DFT results

Task: estimate the r2SCAN result for MgPt2Zn2 [C2/m].
Answer: DOS at E_F 0.32 per eV per atom

Task: estimate the r2SCAN result for BaN2 [#15] (remark: without LO-TO splitting).
Answer: highest optical phonon frequency at Γ 1610 1/cm